monoclinic C$_{11}$H$_{18}$O$_3$S$_2$ (C2) by r2SCAN+rVV10 -> elastic constant (C44) 4.4 GPa, elastic constant (C55) 6.2 GPa, elastic constant (C66) 4.0 GPa, elastic constant (C15) 1.4 GPa, elastic constant (C25) -2.5 GPa, elastic constant (C35) 0.5 GPa
triclinic Bi$_2$S$_6$O$_{21}$ (P-1) by r2SCAN+rVV10 -> elastic constant (C24) -3.7 GPa, elastic constant (C25) -5.9 GPa, elastic constant (C26) 6.8 GPa, elastic constant (C34) -4.4 GPa, elastic constant (C35) -8.3 GPa, elastic constant (C36) -2.5 GPa
monoclinic GaAl$_2$N$_3$ (Cc) by r2SCAN -> elastic constant (C11) 412 GPa, elastic constant (C12) 121 GPa, elastic constant (C13) 84.2 GPa, elastic constant (C22) 412 GPa, elastic constant (C23) 84.6 GPa, elastic constant (C33) 450 GPa
SrCdAs2O7 (P-1) by r2SCAN -> elastic constant (C24) 3.5 GPa, elastic constant (C25) -1.5 GPa, elastic constant (C26) -9.4 GPa, elastic constant (C34) 8.2 GPa, elastic constant (C35) -5.0 GPa, elastic constant (C36) -0.5 GPa
orthorhombic Ti$_2$VGa$_3$ (Immm) by r2SCAN -> elastic constant (C44) 59.4 GPa, elastic constant (C55) 29.9 GPa, elastic constant (C66) 143 GPa
GaAl3N4 (Pm) by r2SCAN -> elastic constant (C11) 398 GPa, elastic constant (C12) 102 GPa, elastic constant (C13) 102 GPa, elastic constant (C22) 397 GPa, elastic constant (C23) 138 GPa, elastic constant (C33) 395 GPa
triclinic MgV$_6$O$_5$F$_{19}$ (P1) by r2SCAN+U+rVV10 -> elastic constant (C24) -5.6 GPa, elastic constant (C25) 1.2 GPa, elastic constant (C26) -3.3 GPa, elastic constant (C34) 1.6 GPa, elastic constant (C35) 1.2 GPa, elastic constant (C36) -2.2 GPa
SrGa2(SeO3)4 (P-1) by r2SCAN -> elastic constant (C24) 11.3 GPa, elastic constant (C25) -4.6 GPa, elastic constant (C26) 1.1 GPa, elastic constant (C34) 5.2 GPa, elastic constant (C35) 4.0 GPa, elastic constant (C36) 9.5 GPa
tetragonal ZrInAl (I4$_1$/amd) by r2SCAN -> elastic constant (C11) 182 GPa, elastic constant (C12) 73.3 GPa, elastic constant (C13) 52.9 GPa, elastic constant (C33) 178 GPa, elastic constant (C44) 67.4 GPa, elastic constant (C66) 85.8 GPa
triclinic Ca$_2$MnCrO$_6$ (P-1) by r2SCAN+U -> elastic constant (C11) 320 GPa, elastic constant (C12) 133 GPa, elastic constant (C13) 138 GPa, elastic constant (C22) 313 GPa, elastic constant (C23) 125 GPa, elastic constant (C33) 328 GPa
monoclinic Ba$_2$AgIn (P2$_1$/m) by r2SCAN -> elastic constant (C46) -0.3 GPa
triclinic SrCr$_2$(P$_2$O$_7$)$_2$ (P-1) by r2SCAN+U -> elastic constant (C24) 14.9 GPa, elastic constant (C25) 19.9 GPa, elastic constant (C26) -11.0 GPa, elastic constant (C34) -11.5 GPa, elastic constant (C35) -2.7 GPa, elastic constant (C36) -20.5 GPa
cubic Ti$_3$AlN (Pm-3m) by r2SCAN -> elastic constant (C11) 189 GPa, elastic constant (C12) 166 GPa, elastic constant (C44) 54.8 GPa
orthorhombic SrAgZn$_2$Ge (Imm2) by r2SCAN -> elastic constant (C44) 33.3 GPa, elastic constant (C55) 31.7 GPa, elastic constant (C66) 20.2 GPa
tetragonal LaRhAl$_4$Ge$_2$ (P4/mmm) by r2SCAN -> elastic constant (C11) 171 GPa, elastic constant (C12) 69.1 GPa, elastic constant (C13) 63.2 GPa, elastic constant (C33) 168 GPa, elastic constant (C44) 62.4 GPa, elastic constant (C66) 34.1 GPa
monoclinic Zr$_3$AgGa$_3$ (C2/m) by r2SCAN -> elastic constant (C11) 210 GPa, elastic constant (C12) 95.1 GPa, elastic constant (C13) 70.2 GPa, elastic constant (C22) 178 GPa, elastic constant (C23) 93.4 GPa, elastic constant (C33) 201 GPa